DFT (r2SCAN) gives half-Heusler SnAuY (at 300 K) a κph of 5.7 W/m-K, a lattice contribution to thermal conductivity in the isotopically pure limit of 5.7 W/m-K, a phonon thermal conductivity κph in grains of size 100 nm of 2.9 W/m-K, a lattice thermal diffusivity (D_lat) of 3.6 mm²/s, a volumetric specific heat at constant volume of 1.60 MJ/(m³ K) and a heat-capacity-weighted anharmonic phonon linewidth as a percentage of frequency of 0.97.

DFT (r2SCAN) gives Ge5Te6 in R-3 a modulus of rigidity of 17 GPa and an elastic modulus (E) of 41 GPa.

DFT (r2SCAN) gives the calcium lanthanum silver sulfide CaLaAgS3 in Cmcm a Vzz at the La nucleus of 6.77 ×10²¹ V/m², a La-site field-gradient asymmetry parameter of 0.17, a magnitude of the La quadrupole coupling constant of 33.7 MHz and a frequency of the uppermost La NQR line of 7.21 MHz.

SG4 gives Zr3V3N4 in R32 a cell volume per atom of 11.8 Å^3/atom.